Computed values

At the r2SCAN level, Ti$_4$Rh$_4$Bi$_3$As (space group No. 215) (remark: doubtful: two programs disagree under PBEsol) shows a refractive index at a wavelength of 193 nm of 1.079.